Ga$_{3}$AlO$_{6}$ [R$\bar{3}$], V$_\text{O}$, site 18f at 0.01 0.7 0.12 / HSE06 hybrid DFT (remark: further charges may be stable) / transition level above valence band (+2/0): 3.34 eV / transition level below conduction band (+2/0): 1.95 eV